First-principles data

WNiB2 [Pmma], (001) surface, no spin by r2SCAN meta-GGA => E_vac − E_F 4.98 eV
antifluorite Rb2Se [Fm-3m], -1.2% biaxial strain in the (001) plane by HSE06@PBE => calculated energy gap 2.66 eV
K2NiF4-type C2S, (110) plane strained biaxially by +2% by vdW-DF-cx (remark: doubtful) => reciprocal of the direction-averaged inverse hole effective mass 1.108 m_0
Zr3Si [Pm-3m], on the lattice of Zr3Al by DFT (PBE) => density of states within about 0.2 eV of the Fermi energy 1.025 states/eV per atom, ⟨v_F⟩ 3.516 10⁵ m/s